Calculations on p-type transport in GeSe2 (#72) with r²SCAN + SOC (remark: The undoped crystal's own electrons and holes change the coefficient by 10 μV/K or more up to 10¹⁸ per cm³ at 900 K, and the second set's often at heavier doping and lower temperature too. Those values hang on the gap, and on giving electrons and holes the same relaxation time. r2SCAN usually makes a gap too narrow. HSE06 gives these bands a gap of 1.71 eV) yield a maximum power factor divided by relaxation time at 300 K with a Seebeck coefficient magnitude of at least 100 μV/K of 14 ×10¹⁰ W/(m K² s).
With DFT (r2SCAN), we obtain for a (001) slab of La-Mg-Ag compound LaMg11Ag (#12) (2 Mg termination above 2 Mg and MgAg) a work function of 3.52 eV.
Calculations on CVMo (#156) (3/3 superlattice) with DFT (PBEsol) yield a mean density of states in a window of roughly ±0.4 eV centred on E_F of 0.548 states/eV per atom.
With MACE-MPA-0 (machine-learned potential), we obtain for Ga4AlPAs4 (#160) a lowest q = 0 optical phonon frequency ν_opt (minus sign if imaginary) of 44.76 cm^-1.
With DFT (r2SCAN), we obtain for Y9In3C2 (yttrium indium carbide) (#164) an electron population outside the atomic regions per formula unit of 0.63.
With r²SCAN+D3, we obtain for glassy Se-Sb-Si (12 at.% Sb and 9 at.% Si, balance Se) (remark: a learned potential made the glass; the network and its density may be an artifact of the potential) a formation energy of -0.119 eV per atom.
Calculations on interstitial As in β-Ga2O3 (C2/m) with hybrid DFT (HSE06) (remark: further charges may be stable) yield a (5+/3+) charge transition level above the VBM of 2.01 eV, a (5+/3+) charge transition level below the CBM of 2.19 eV, a (3+/+) charge transition level above the VBM of 2.83 eV and a (3+/+) charge transition level below the CBM of 1.38 eV.
With r²SCAN + SOC, we obtain for p-type transport in PbBi4Te7 (lead bismuth telluride) (#164) (remark: The undoped crystal's own electrons and holes change the coefficient by 10 μV/K or more up to 10¹⁹ per cm³ at 300 K, up to 10²⁰ at 600 K and up to 10²⁰ at 900 K, and the second set's often at heavier doping and lower temperature too. Those values hang on the gap, and on giving electrons and holes the same relaxation time. r2SCAN usually makes a gap too narrow. HSE06 gives these bands a gap of 0.07 eV) a Seebeck coefficient α for a doping density of 1e+18/cm³ at 300 K of 84 μV/K, a Seebeck coefficient α for a doping density of 1e+19/cm³ at 300 K of 254 μV/K and a Seebeck coefficient α for a doping density of 1e+20/cm³ at 300 K of 115 μV/K.
With DFT (r2SCAN), we obtain for Na2GeO3 (Cmc21) a shear elastic modulus of 30 GPa and an E-modulus of 78 GPa.
With DFT (PBEsol), we obtain for TiNiFe2Ir2Al2 (#115) (remark: not the ground state) a volume per atom of 12.6 A^3/atom.
Calculations on HfZr5N4 (C2/m) with r²SCAN, intrinsic part, bands filled at 300 K yield a r2SCAN spin Hall conductivity with spin polarization parallel to the spin current of 122 ħ/e S/cm and a σ_SH (r2SCAN) of -148 ħ/e S/cm.
Calculations on the Sc-Mg-Zr compound Sc2Mg5Zr (#38) with DFT (r2SCAN) yield a mean-field estimate of the ordering temperature of 105 K and a paramagnetic Curie temperature θ_p of 46 K.
With DFT (r2SCAN), we obtain for FrAuTl2 (Cmcm) a reflectivity at 450 nm of 43 %, a reflectivity at 550 nm of 42 %, a reflectivity at 633 nm of 39 % and a reflectivity at 650 nm of 38 %.
With r²SCAN+rVV10, we obtain for the 119Sn Mössbauer spectrum of HfSnS3 (hafnium tin sulfide) (#62) a Sn IS vs. CaSnO3 or SnO2 of 3.41 mm/s, a Sn Mössbauer ΔE_Q of 1.11 mm/s, a V_zz at the Sn nucleus of -12.5 ×10²¹ V/m² and a Sn quadrupolar asymmetry parameter η_Q of 0.65.
With DFT (PBEsol), we obtain for LiHoMgWN4 (#7) a largest squared coupling factor of the thickness-shear mode of 38.3 %, a maximum e31,f of 2.06 C m⁻² and a max. harvester FoM e31,f²/ε of 31.5 GPa.
With HSE06 + SOC, we obtain for p-type transport in sillimanite (Al2SiO5) a maximum PF/τ at 300 K of 15 ×10¹⁰ W/(m K² s), a maximum PF/τ at 600 K of 23 ×10¹⁰ W/(m K² s) and a maximum PF/τ at 900 K of 24 ×10¹⁰ W/(m K² s).
With DFT (r2SCAN), we obtain for Li3GeAs3Te7 (#146) a calculated density of 5.35 g/cm3, a decomposition energy ΔE_d (compound minus competing phases) of 42 meV per atom and a cohesion energy of 2.72 eV per atom.
Calculations on HfAsBi (P4/nmm) with PET-MAD-S 1.6 (machine-learned potential) yield a C44 of 0.32 GPa and a Poisson's ratio from the Hill-averaged bulk and shear moduli of 0.425.
Calculations on MgAlON (Pca21) with DFT (r2SCAN) yield an electron–LO-phonon coupling constant α_e of 0.995, a polaron binding energy for electrons of 99 meV, an electron polaron mass of 0.40 m_0, a Fröhlich coupling constant α for holes of 2.77, an E_bind of the hole polaron of 282 meV and a mean polar LO phonon energy of 98 meV.
Calculations on CrPS (#198) with DFT (r2SCAN) yield a volume per atom of 16.4 A^3/atom.
With DFT (PBEsol), we obtain for a (100) slab of Rb2PdH4 (rubidium palladium hydride) (#136) (slab thickness = 8.7 Å) a surface electron affinity (EA) of 1.57 eV.
With DFT (r2SCAN), we obtain for V5Se2S6 (#12) a d_NN(V–S) of 2.29 Å and a d_NN(V–Se) of 2.54 Å.
Calculations on CuIn2S3Cl (#166) with DFT (r2SCAN) yield a S quadrupolar coupling constant C_Q (absolute value) of 0.793 MHz, a highest S NQR frequency of 0.400 MHz, a V_zz at the Cl nucleus of 1.36 ×10²¹ V/m², a Cl quadrupolar asymmetry parameter η_Q of 0.00, a Cl quadrupolar coupling constant C_Q (absolute value) of 2.68 MHz and a highest Cl NQR frequency of 1.34 MHz.
Calculations on a Sn substitutional on In (SnIn) (site 3 of 3) in Sc4In3N7 (scandium indium nitride) (#44) (substitution level 1/6) with DFT (r2SCAN) yield an a-axis lattice constant of 3.230 Å, a lattice parameter b of 4.575 Å, a lattice parameter c of 22.54 Å, an average bond length at the dopant site (6 nearest neighbors) of 2.228 Å and a relative change in volume per atom of -0.303 %.